At the DFT-r2SCAN level, CuTaO3 (R-3c) shows a modulus of rigidity (G) of 74 GPa and a Young's modulus of 201 GPa.
At the r²SCAN+rVV10 level, Ta₂Si₂C₃P₂ (P-3m1, #164) shows a formation energy from the elements of -0.31 eV per atom.
According to PET-MAD, on a structure that it relaxed and DFT didn't, the (1 1 0) facet of B2 PdIn has a MLIP adsorption energy E_ads of H at the MLIP-relaxed geometry of 0.01 eV, a ΔE_ads of CO (ML potential for both geometry optimisation and energy) of -0.65 eV and a ΔE_ads(H) − ΔE_ads(CO) (MLIP energies, MLIP-relaxed geometry) of 0.66 eV.
According to DFT-PBEsol, intermetallic NiRuAl (P3m1, #156) (on the lattice of NiCuAl) has a calculated bandgap of 0.00 eV.
According to BLYP, Na2ZnGe (F-43m) has a formation energy from the elements of -0.12 eV per atom.
At the DFT-PBEsol level, In2PSb (P-4m2) shows a formation energy from the elements of -0.09 eV per atom.
At the r²SCAN+rVV10 level, AgSnCl3 (R3c) shows a calculated Eg^dir of 3.43 eV.
At the PET-MAD-S 1.6 (machine-learned potential) level, the zirconium tungsten titanium germanide ZrWTi₂Ge₄ (I-4m2, #119) shows a frequency of the lowest Γ-point optical mode (negative values denote imaginary frequencies) of -82.80 1/cm.
At the DFT-PBEsol level, CdCN2 (R-3m) shows a frequency of the lowest Γ-point optical mode (negative values denote imaginary frequencies) of 192.9 1/cm, a lattice thermal conductivity perpendicular to the c axis at 300 K of 5.387 W/m·K and a mean κ_lat of the monoisotopic crystal at T = 300 K of 6.256 W/m·K.
According to DFT-PBEsol, shandite-type Rh₃In₂S₂ has a 300 K nanowire resistivity for a square cross section 8 nm on a side of 71.6 μΩ-cm.
At the r²SCAN, with faces that a learned potential relaxed and DFT didn't level, Gd2CI (R-3m) shows a 5 nm particle formation energy from slabs optimized with a machine learning potential rather than DFT of -0.725 eV per atom.
According to DFT-r2SCAN, the potassium magnesium chloride K₂MgCl₄ (I4/mmm, #139) has a pressure dependence of the mean index of refraction d⟨n⟩/dP of 13.96 10⁻³ per GPa, a highest photoelastic stress coefficient of 3.9 per TPa and a maximum M2 (longitudinal acoustic mode) of 3.70 10⁻¹⁵ s³/kg.
At the DFT-PBEsol level, Ba₂AsCl (R-3m, #166) (remark: doubtful) shows a mean electronic dielectric constant ε∞ of 6.372, a lattice thermal conductivity at 300 K, averaged over x, y and z of 1.508 W/m·K, a lattice thermal conductivity perpendicular to the c axis at 300 K of 1.857 W/m·K, a κL,c(300 K) of 0.810 W/m·K, a mean κ_lat of the monoisotopic crystal at T = 300 K of 1.512 W/m·K and an isotropically averaged refractive index n(λ → ∞) of 2.524.
According to DFT-r2SCAN, ZrOS (P213) has a formation energy from the elements of -2.80 eV per atom.
According to DFT-r2SCAN, PbGe₃Te₄ (R3m, #160) has a calculated Eg^dir of 0.96 eV.
At the r²SCAN+rVV10 level, ordered MnI₁.₅Br₀.₅ (P3m1, #156) shows a theoretical density of 4.98 g/cc, an energy above the convex hull of competing phases of 13 meV/atom and an atomisation energy per atom of 3.03 eV per atom.